First-principles data

Crystal; Space group; Theory; Result
C3NbTi5; C2/m; r2SCAN; C46 11.2 GPa
O5PW; C2/c; r²SCAN+U; C46 -7.2 GPa
Au3Ca2Sn; Pmm2; r2SCAN; "C11 62.2 GPa; C12 30.6 GPa; C13 41.5 GPa; C22 141 GPa; C23 82.6 GPa; C33 129 GPa"
NiPdRhTi; Pmmm; r2SCAN; "C11 314 GPa; C12 181 GPa; C13 161 GPa; C22 317 GPa; C23 154 GPa; C33 317 GPa"
CuO6PtTe; C2/c; r2SCAN; "C11 290 GPa; C12 124 GPa; C13 82.8 GPa; C22 328 GPa; C23 75.9 GPa; C33 162 GPa"
UFeGa5; P4/mmm; r2SCAN; "C11 181 GPa; C12 32.9 GPa; C13 60.9 GPa; C33 177 GPa; C44 71.6 GPa; C66 58.5 GPa"
Ho2O14S2Te2Zn; P-1; r2SCAN; "C11 116 GPa; C12 23.6 GPa; C13 39.8 GPa; C22 110 GPa; C23 37.4 GPa; C33 83.7 GPa"
Cd2Mg2Se3Te; C2; r²SCAN+rVV10 and r²SCAN; C46 0.0 GPa